Compound  Symmetry  Theory  Result
zinc metaborate  R-3  HSE06  cell volume V (hexagonal axes, Z = 18) 1060 Å³
LiMn2N3  R-3m  r2SCAN  cell volume V (hexagonal axes, 18 atoms) 182.3 Å³